## LaCeCu2O2Se2 in P4mm, #99
r2SCAN results
nearest neighbours (Ce–O): 2.35 Å
nearest neighbours (La–O): 2.38 Å
nearest neighbours (Cu–Se): 2.50 Å